Ir3PtCu2Al10 [Amm2] by DFT-PBEsol -> unit-cell volume 449.5 Å³, number of atoms in the cell 32
YMg2Sn2 [P4/mmm] by DFT-r2SCAN -> conventional cell volume (Z = 1) 126.2 Å³, volume per atom 25.24 Å³
Sc3FeSi2 [Pnma] by DFT-PBE -> unit cell volume (Z = 4) 422.2 Å³, volume per atom 17.59 Å³
Na3Sn2ClF6 [R-3c] by optB88-vdW -> volume of the unit cell (hexagonal axes, 72 atoms) 1233 Å³
MnFeSe2I [C2/m] by r2SCAN+rVV10 -> cell volume V (Z = 4) 508.8 Å³, volume per atom 25.44 Å³
Ti2PtNiSi2 [R3m] by DFT-PBEsol -> cell volume V (hexagonal axes) 276.6 Å³, number of formula units Z 3, volume per atom 15.37 Å³
PbMgSe2 [C2/m] by DFT-r2SCAN -> unit cell volume 401.1 Å³, number of formula units Z 4
CaGa2S2Te2 [C2] by DFT (LDA) -> unit cell volume 380.5 Å³, number of atoms in the cell 14